Simulation summary

r2SCAN run on HfTiTaNbCN3 in Pmmm, orthorhombic finished: shear modulus G = 186 GPa, Young's modulus of elasticity = 464 GPa